Calculated properties

* orthorhombic Ga4Sc3 (space group Immm, #71): r²SCAN+rVV10, from the optical spectrum plasma energy of the free electrons 3.77 eV